First-principles data

| crystal | symmetry | functional | remark | total magnetic moment per formula unit [μB] |
|---|---|---|---|---|
| B₂MnNiP₂ | Pm, monoclinic | r2SCAN meta-GGA | another spin order may be lower | 2.37 |
| GaNaO₅Zn₃ | P1, triclinic | r2SCAN meta-GGA | - | 0.00 |
| FeO₃Ti | R3̄c, rhombohedral | DFT (PBEsol) | not the ground state | 4.00 |
| YNi2In | Pmma | r2SCAN meta-GGA | - | 0.00 |
| chlorine pentafluoride (ClF₅) | I4, tetragonal | r2SCAN meta-GGA | - | 0.00 |
| BaCd₂Li₃Sb₄Y | P3m1, trigonal | r2SCAN meta-GGA | - | 0.00 |
| K2NiF4-type CrO₄Sr₂ | - | revPBE | other calculations of this phase find no net moment | 2.00 |
| Bi₂MnO₆ | P3̄1m, trigonal | r2SCAN meta-GGA | not the ground state | 2.92 |